Simulation summary

Calculations on CuO$_{8}$W$_{2}$Y [P$\bar{1}$] with GGA-PBEsol yield a conventional cell volume (Z = 1) of 152.5 Å³ and a volume per atom of 12.71 Å³.
Calculations on K2TiO3 [Cmcm] with HSE yield a conventional cell volume of 383.5 Å³, a number of atoms in the cell of 24 and a volume per atom of 15.98 Å³.
With r²SCAN, we obtain for AlHSiSr [P3m1] a unit cell volume (Z = 1) of 76.60 Å³ and a volume per atom of 19.15 Å³.
Calculations on reidite (zirconium(IV) silicate) with PET-OMat-S (machine-learned potential) yield a unit cell volume (24 atoms) of 241.7 Å³.
Calculations on Cs$_{4}$S$_{3}$Sn$_{3}$ [Fmm2] with r²SCAN yield a cell volume V (40 atoms) of 1657 Å³.
With r²SCAN, we obtain for Ba$_{8}$O$_{24}$Ru$_{4}$TaW$_{3}$ [Pm$\bar{3}$m] a conventional cell volume of 529.2 Å³ and a number of formula units Z of 1.
With PET-OMat-S+D3(BJ) (machine-learned potential), we obtain for S$_{3}$SbSc [P2$_{1}$/m] a unit-cell volume (10 atoms) of 225.4 Å³ and a volume per atom of 22.54 Å³.
With r2SCAN-L, we obtain for rutile nickelous fluoride [P4$_{2}$/mnm] a volume of the conventional unit cell of 67.26 Å³, a number of atoms in the cell of 6 and a volume per atom of 11.21 Å³.
With r2SCAN+rVV10, we obtain for AsGaGe$_{2}$ [I$\bar{4}$2d] a cell volume of 367.0 Å³ and a number of atoms in the cell of 16.
Calculations on MgRhSc [I4mm] with GGA-PBEsol yield a volume of the unit cell of 108.5 Å³ and a number of formula units Z of 2.
With GGA-PBE, we obtain for Sm3Mn4Si4 [Immm] a cell volume V (Z = 2) of 391.8 Å³.
Calculations on Ag$_{3}$Bi$_{2}$CuO$_{6}$ [Pc] with HSE yield a unit cell volume of 355.6 Å³, a number of atoms in the cell of 24 and a volume per atom of 14.81 Å³.
With r²SCAN, we obtain for Mo$_{5}$TaW$_{2}$ [P4/mmm] a cell volume of 254.8 Å³ and a number of atoms in the cell of 16.
Calculations on HfO$_{6}$Pb$_{2}$Zr [Imm2] with GGA-PBEsol yield a volume of the unit cell of 285.5 Å³, a number of atoms in the cell of 20 and a volume per atom of 14.27 Å³.
With GGA-PBEsol, we obtain for PPtY [P$\bar{6}$m2] a unit cell volume (Z = 1) of 55.65 Å³.
With r²SCAN, we obtain for Sr$_{2}$MgMoO$_{6}$ (strontium magnesium molybdenum oxide) [I4/m] a unit-cell volume of 245.9 Å³, a number of formula units Z of 2 and a volume per atom of 12.30 Å³.
Calculations on TiSSe [P-3m1] with HSE06+D3(BJ) yield a conventional cell volume (Z = 2) of 114.6 Å³.
With SevenNet-0+D3(BJ) (machine-learned potential), we obtain for GaIn$_{7}$S$_{3}$Se$_{5}$ [Pm] a cell volume V of 444.4 Å³, a number of formula units Z of 1 and a volume per atom of 27.77 Å³.
Calculations on LuO$_{3}$Sc [I4/mcm] with vdW-DF-cx yield a volume of the conventional unit cell (20 atoms) of 262.3 Å³.
Calculations on AlAs$_{2}$Ga$_{3}$P$_{2}$ [Cmm2] with GFN1-xTB (tight binding) yield a cell volume V of 363.1 Å³ and a number of formula units Z of 2.
Calculations on HgIn2ThI6 [R3] with r2SCAN+rVV10 yield a cell volume V (hexagonal axes, Z = 3) of 1406 Å³.
Calculations on Ag$_{2}$P$_{7}$ [C2/m] with r²SCAN yield a conventional cell volume of 1469 Å³, a number of atoms in the cell of 72 and a volume per atom of 20.40 Å³.
Calculations on Ba$_{5}$S$_{2}$Se$_{2}$Te [Cm] with PET-OMAD-S (machine-learned potential) yield a conventional cell volume (20 atoms) of 705.1 Å³.
With r²SCAN, we obtain for Al$_{2}$O$_{5}$Ta [P3] a unit cell volume (48 atoms) of 468.0 Å³.
Calculations on CGe$_{3}$Mo$_{2}$Sn$_{2}$ [Pmm2] with PET-OMat-S (machine-learned potential) yield a conventional cell volume of 169.0 Å³ and a number of atoms in the cell of 8.
With HSE, we obtain for HgSSn [P2$_{1}$/m] a cell volume (6 atoms) of 182.9 Å³ and a volume per atom of 30.49 Å³.
With rVV10, we obtain for InSb$_{3}$Se$_{4}$Te$_{2}$ [R3m] a unit cell volume (hexagonal axes) of 887.7 Å³, a number of atoms in the cell of 30 and a volume per atom of 29.59 Å³.
Calculations on ClCsGeI$_{2}$ [Pmmm] with PET-OMAD-S (machine-learned potential) yield a unit-cell volume of 180.1 Å³ and a number of formula units Z of 1.
With MACE-MPA-0 (machine-learned potential), we obtain for As$_{2}$LaPd$_{2}$Sr [Imm2] a volume of the conventional unit cell of 556.3 Å³ and a number of atoms in the cell of 24.
With GGA-PBEsol, we obtain for CuIr$_{8}$ [I4/mmm] a unit cell volume of 249.5 Å³ and a number of formula units Z of 2.
With GGA-PBEsol, we obtain for GaS$_{2}$SbTe [Cc] a unit cell volume (Z = 4) of 548.3 Å³ and a volume per atom of 27.41 Å³.
With r²SCAN, we obtain for CCuNb$_{2}$ MAX phase a cell volume (8 atoms) of 111.7 Å³ and a volume per atom of 13.96 Å³.